Compound; Symmetry; Method; Remark; Total spin moment [μB per formula unit]
tetragonal Ra2ZnN2; I4/mmm, no. 139; r2SCAN+rVV10; -; 0.00
rhombohedral Ba3Ru2O9; R-3c, no. 167; r2SCAN; -; 4.00
monoclinic Bi4V2O11; P2_1/c, no. 14; r2SCAN; -; 0.00
tetragonal Sr4Ti3IrO12; P4/m, no. 83; r2SCAN; -; 0.00
SrPuF5; C2/c; r2SCAN+U; -; 0.00
hexagonal NbFeAs; P-62m, no. 189; WC; not the ground state; 0.49
hexagonal Lu2O3; -; HSE06; -; 0.00
triclinic In11C20F17; P1, no. 1; r2SCAN+rVV10; -; 0.00